When CNS₂F₅ (P1̄, #2) is calculated with r2SCAN, the bandgap (r2SCAN, SOC not included) is 3.54 eV.